crystal  symmetry  system  method  remark  result
Zn2Ge3  C2/m  -  optB86b-vdW  -  DOS near E_F (about ±0.2 eV) 0.403 states/eV per atom
Ag5Cu (11-20) surface  P-3m1  8.5 Å film  DFT-HSE06  doubtful  DOS near E_F (about ±0.2 eV) 0.176 states/eV per atom
MgCuZn2  P6_3/mmc  -  DFT-r2SCAN  -  DOS near E_F (about ±0.2 eV) 0.219 states/eV per atom
NbTiSnS6  P3m1  -  DFT-HSE06  -  DOS near E_F (about ±0.2 eV) 0.205 states/eV per atom
IrPtSi2  Pmc2_1  -  AM05  -  DOS near E_F (about ±0.2 eV) 0.145 states/eV per atom
Pt7Sb  Fm-3m  -  DFT-PBEsol  -  DOS near E_F (about ±0.2 eV) 1.095 states/eV per atom
IrMoO5  Amm2  at 6 GPa  DFT (LDA)  -  DOS near E_F (about ±0.2 eV) 0.263 states/eV per atom
Hf3Cu  P4/mmm  on the lattice of Hf3Pd  DFT-r2SCAN  -  DOS near E_F (about ±0.2 eV) 0.934 states/eV per atom; average electron speed at the Fermi level 2.610 10⁵ m/s; direction-averaged Drude plasma frequency 3.246 eV; bare in-plane plasma frequency ω_p,ab 3.626 eV; Drude plasma energy ħω_p along the c axis 2.305 eV; ρ × λ (directional average) 15.81 10⁻¹⁶ Ω m²
CaPtIn5  P4/mmm  -  DFT-r2SCAN  -  DOS near E_F (about ±0.2 eV) 0.330 states/eV per atom
MoCrGaC  P-3m1  -  DFT-r2SCAN  -  DOS near E_F (about ±0.2 eV) 0.691 states/eV per atom; Voigt–Reuss–Hill shear modulus 106.4 GPa; polycrystalline Young's modulus (Hill) 270.6 GPa; elastic stiffness coefficient c11 302.1 GPa; elastic stiffness coefficient c12 96.85 GPa; elastic stiffness coefficient c13 167.6 GPa
Ru5Cu  P-6m2  -  DFT-PBEsol  -  DOS near E_F (about ±0.2 eV) 0.837 states/eV per atom; Voigt–Reuss–Hill shear modulus 152.7 GPa; polycrystalline Young's modulus (Hill) 391.3 GPa; elastic stiffness coefficient c11 556.4 GPa; elastic stiffness coefficient c12 190.8 GPa; elastic stiffness coefficient c13 167.2 GPa
CuPtAg4  C2/m  -  optB86b-vdW  -  DOS near E_F (about ±0.2 eV) 0.315 states/eV per atom